Calculated properties

We ran PET-OMat-S (machine-learned potential) on C4MoNb2W (Cm) (remark: without LO-TO splitting) and found that its top optical phonon is 635 cm⁻¹.
When Co2FeGa(111) [Fm-3m] on Sc2O2S(0001) [P63/mmc] is calculated with r2SCAN+rVV10, the shortest distance across is 1.94 Å and the interface dipole is 0.38 eV.
When CdCoO8Pu2 (Cmmm) is calculated with r2SCAN+U, the sizes of spin moments (with spin-orbit coupling, Co) is 2.57 μB and the sizes of spin moments (with spin-orbit coupling, Pu) is 1.84 μB.
When MoSe8TiW2 (P3m1) is calculated with HSE12s (remark: doubtful: the gap is so narrow that the bands may be crossed or inverted), the calculated smallest direct gap is 1.355 eV.
We ran r2SCAN+rVV10 on Ta(110) [Im-3m] on Hf3AlN(001) [Cmcm] and found that its work of separation is 3.84 J/m², its shortest distance across is 2.62 Å and its contact potential is 0.965 eV.
We ran r²SCAN on substitutional O on the N site at the In0.25Ga0.75N/GaN(0001) interface (impurity sheet density 0.95×10¹⁴ cm⁻²) and found that its segregation energy (from the interior of GaN) is -0.51 eV and its segregation energy (from the interior of In0.25Ga0.75N) is -0.07 eV.
We ran r²SCAN on CaFeLa2Mg (P4/mmm) and found that its largest spin moment within a sphere is 1.68 μB.
We ran r2SCAN + spin-orbit coupling on layered cesium antimony iodide and found that its valence spin splitting is 0.00 meV, its valence spin splitting coefficient α is 0.00 eV Å, its conduction spin splitting is 0.00 meV and its conduction spin splitting coefficient α is 0.00 eV Å.
When AgAuCl4 (C2/c) is calculated with r2SCAN+rVV10, the energy above hull is 0.0 meV/atom, the cohesive energy is 2.61 eV/atom, the density is 5.15 g/cm³ and the formation energy with spin-orbit coupling is -0.582 eV/atom.
We ran PBEsol on C15 ZrZn2 (Fd-3m) and found that its resistivity at 300 K is 35.0 μΩ cm.
We ran HSE06 on negative charge carriers (e⁻) in dysprosium oxysulfide (P-3m1) and found that its highest power factor over relaxation time (300 K) is 6.6 ×10¹⁰ W/(m K² s), its highest power factor over relaxation time (600 K) is 22 ×10¹⁰ W/(m K² s) and its highest power factor over relaxation time (900 K) is 42 ×10¹⁰ W/(m K² s).
We ran r²SCAN on Fe4RhZr5 (P4/mmm) and found that its reflectance (450 nm) is 49 %, its reflectance (550 nm) is 50 %, its reflectance (633 nm) is 51 % and its reflectance (650 nm) is 52 %.
We ran r²SCAN on As4Ni3PdSr2 (P-4m2) and found that its volume is 17.8 Å³ per atom.
We ran r2SCAN+rVV10 on Cs2H4Sr (I4/mmm) and found that its mean Bader charge (Cs) is 0.77 e, its mean Bader charge (Sr) is 1.51 e and its mean Bader charge (H) is -0.76 e.
We ran r2SCAN+U on the NiO8Se2Sr (0001) surface (R-3) (outermost layer half a plane of Sr, subsurface O) and found that its moment within spheres of topmost atoms (Ni) is 1.73 μB.
When Cd2Cs3KSn2 (Pm) is calculated with r²SCAN, the electron density of states mass is 0.96 m_e, the effective density of conduction states at 300 K is 2.4e+19 per cm³, the distance to the next conduction band is 0.54 eV, the hole mass is 2.3 m_e, the hole density of states mass is 6.0 m_e and the effective density of valence states at 300 K is 3.7e+20 per cm³.